DFT results

| crystal | symmetry | system | lab value | method | remark | result |
|---|---|---|---|---|---|---|
| BaLaCuS3 | Pnma | temperature: 300, mass of: Ba, mass: 87.6 | - | Boltzmann equation in r²SCAN, with Ba's mass set to 87.6 | - | share of κ_lat due to interband phonon tunnelling at 300 K (r2SCAN, Boltzmann equation, mass substitution on one element) 11.58 %; relative weight of four-phonon processes in the scattering of heat-conducting phonons at 300 K after changing the mass of one atomic species (r2SCAN Boltzmann transport) 5.7 %; mean free path above which phonons carry half of the heat at 300 K (Boltzmann transport equation, r²SCAN, altered mass for one element) 29.3 nm; a-axis lattice thermal conductivity κ_lat at 300 K with mass substitution on one element (r2SCAN, phonon BTE) 1.96 W/(m·K); b-axis lattice thermal conductivity at 300 K (BTE, r2SCAN) with the atomic mass of one element changed 2.33 W/(m·K); κ_ph ∥ c (300 K, phonon BTE, DFT-r2SCAN, modified mass for one element) 1.71 W/(m·K) |
| K₂ZnSnSe₄ | I4̄2m | - | - | r²SCAN+rVV10 | - | in-plane (ab) hole effective mass 0.83 m_e; m_h* along c 1.3 m_e |
| Sr₂RuAlO₆ | Fm3̄m | (001) plane strained biaxially by +2% | - | PBEsol+SOC | not the ground state | magnetic moment per atom 0.26 Bohr magnetons per atom |
| La5Pt2In4 | Pbam | - | - | r²SCAN | - | 5d-projected electron count per La site in the occupied bands 2.1; mean energy of the filled lanthanum 5d states measured from the Fermi level -2.19 eV; 4f-projected electron count per La site in the occupied bands 0.2; mean energy of the filled lanthanum 4f states measured from the Fermi level -1.70 eV; 5d-projected electron count per Pt site in the occupied bands 8.9; mean energy of the filled platinum 5d states measured from the Fermi level -3.49 eV |
| Rb₂Rh₂NpS₆ | C2/m | - | - | r²SCAN | - | cohesive energy (E_coh) 4.36 eV per atom; density 5.04 g/cm³ |
| V₃Ru₄Ge | R3̄m | - | - | r²SCAN | - | product of resistivity and electron mean free path along the least favourable axis 24.5 ×10⁻¹⁶ Ω m²; spin polarization P of the electric current 32 % |
| CaMn₂As₂ | P3̄m1 | - | - | r²SCAN | - | energy above hull (E_hull) 0.0 meV per atom; cohesive energy (E_coh) 3.77 eV per atom; density 4.62 g/cm³ |
| kuramite Cu₃SnS₄ | - | - | - | r²SCAN | - | 3d-projected electron count per Cu site in the occupied bands 9.6; mean energy of the filled copper 3d states measured from the Fermi level -2.15 eV; 5s-projected electron count per Sn site in the occupied bands 1.3; mean energy of the filled tin 5s states measured from the Fermi level -8.69 eV; 5p-projected electron count per Sn site in the occupied bands 2.0; 3p-projected electron count per S site in the occupied bands 4.8 |
| Ba₃Sc₂O₅Te | P4/mmm | - | - | r²SCAN | - | 5s-projected electron count per Te site in the occupied bands 1.8; barycentre of the filled part of the Te 5s band referenced to the valence band edge E_v -9.53 eV; 5p-projected electron count per Te site in the occupied bands 5.3; barycentre of the filled part of the Te 5p band referenced to the valence band edge E_v -1.23 eV |
| Fe5O7 | Cm | - | - | r²SCAN+U shifted to the HSE06 gap | - | RI at 589 nm (vibration direction 29° from a) 1.83; refractive index at 589 nm at 14° to the c axis 2.69; refractive index n_b at 589 nm 2.82 |
| La₂Pd₄AuAs₃ | P4̄m2 | - | - | r²SCAN | - | heat of formation -0.91 eV per atom |
| NdEr₃S₆ | P2₁/m | Zr(Nd) | - | r²SCAN with HSE06 band edges | further charges may be stable; 4f levels left out | charge-state transition level (0/+) referenced to the VBM 1.47 eV; charge-state transition level (0/+) under the CBM 0.34 eV |
| Y₂Ir₂Cu | Immm | uniaxial [010] strain of -3% | - | HSE06 | - | lowest zone-centre optic mode frequency (negative when imaginary) 88.10 1/cm |
| SbOF₃ | P1̄ | Fᵢ | - | r²SCAN+rVV10 with HSE06 band edges | - | zero-phonon line for electron capture in charge state 0 2.88 eV; lattice relaxation energy for electron capture by the 0 charge state 2.56 eV |
| TiNi₂Al₃ | P4/mmm | - | - | r²SCAN | - | electronic density of states near the Fermi level (within about 0.2 eV) 0.520 states/eV per atom; polarization-averaged intraband plasma energy 4.490 eV; basal-plane Drude plasma energy ħω_p 4.685 eV; intraband plasma frequency ω_p (E ∥ c) 4.073 eV; ⟨ρλ⟩ (orientational average) 11.54 10⁻¹⁶ Ω m²; product of resistivity and electron mean free path in the ab plane 10.05 10⁻¹⁶ Ω m² |
| cubic monocalcium silicate perovskite | - | - | bulk modulus 232 GPa (perovskite, X-ray diffraction compression) | AFQMC | - | K_0 246 GPa |
| AgBS₂O₈ | P4/ncc | - | - | r²SCAN | - | highest polar LO phonon frequency 1402 1/cm |
| Ag₂CdGeTe₂S₂ | C2 | - | - | r²SCAN | - | density 5.52 g/cm³; energy relative to competing phases 28 meV per atom; cohesive energy (E_coh) 2.94 eV per atom |
| beta-osmium tetraphosphide | - | 300 K | - | r²SCAN | - | 50% quantile of the κ_L-weighted phonon frequency distribution 73 1/cm; 90% quantile of the κ_L-weighted phonon frequency distribution 133 1/cm |
| LaMn₄S₈ | R3̄m | - | - | r²SCAN | - | magnetic moment at the La site -0.03 Bohr magnetons |
| Y₂SiO₄Se | Pbcm | positive charge carriers (holes) | - | r²SCAN with spin–orbit coupling | - | Seebeck coefficient α for a doping density of 1e+18/cm³ at 900 K 746 uV/K; Seebeck coefficient α for a doping density of 1e+19/cm³ at 900 K 547 uV/K; Seebeck coefficient α for a doping density of 1e+20/cm³ at 900 K 348 uV/K; Seebeck coefficient α for a doping density of 1e+21/cm³ at 900 K 143 uV/K |
| VPd₉Cu₂ | P4/mmm | - | - | r²SCAN | - | partial DOS of V 3d states at E_F per eV and V atom 1.84; partial DOS of Pd 4d states at E_F per eV and Pd atom 1.02; partial DOS of Cu 3d states at E_F per eV and Cu atom 0.22 |
| Cs4BeBi2 | R-3m | - | - | LAK | doubtful: it includes the strain energy of another functional's geometry | heat of formation -0.35 eV per atom |
| CoNiInSb | Pmma | +3% biaxial (100) strain at constant perpendicular cell length | - | LDA | - | electronic density of states near the Fermi level (within about 0.2 eV) 0.811 states/eV per atom; spin polarization near E_F -39.99 %; largest atomic spin magnetic moment 0.650 Bohr magnetons; strain-induced change in total energy 22.08 meV per atom; average in-plane stress (tensile positive) 6.874 GPa |
| Np₂Pt₂In | P4/mbm | - | - | r²SCAN | - | shear modulus 36.7 GPa; modulus of elasticity in tension 98.3 GPa; Poisson's ratio 0.34; density 14.2 g/cm³; bulk modulus −V(∂P/∂V) 103 GPa; universal anisotropy 0.24 |
| HfPd₆Zn₅ | Cmmm | - | - | r²SCAN | - | V_zz(Hf) -10.0 ×10²¹ V/m²; electric field gradient asymmetry η at the hafnium nucleus 0.64; magnitude of e²qQ/h at the Hf site 818 MHz; highest-frequency Hf NQR line 168 MHz |
| Zn₃Te₂Se | Cc | - | - | GW (G0W0@r²SCAN) | - | calculated energy band gap 2.49 eV |
| SrBiFeTiO6 | R3 | - | - | r²SCAN+U | - | elastic stiffness C15 -4.2 GPa |
| Fm-3m Pt(111) on I41/amd GdVO4(100) | - | - | - | r²SCAN+rVV10 | - | d_min (film–substrate) 2.04 Å; dipole-induced potential shift at the interface 0.609 eV |
| C2H4N8O2Zn | C2/c | - | - | r²SCAN+rVV10 | - | avg. Bader vol. (Zn) 9.2 Å³; avg. Bader vol. (C) 7.0 Å³; avg. Bader vol. (O) 17.5 Å³; avg. Bader vol. (N) 12.5 Å³; avg. Bader vol. (H) 1.8 Å³ |
| Cu₂Mn₃V(PO₄)₆ | P1 | - | - | r²SCAN+U | - | d_NN(P–O) 1.49 Å; d_NN(Mn–O) 1.83 Å; d_NN(V–O) 1.84 Å; d_NN(Cu–O) 1.94 Å |
| Ba₃Sc₂PuO₉ | P3̄m1 | - | - | r²SCAN | - | volume per atom 14.8 Å3/atom |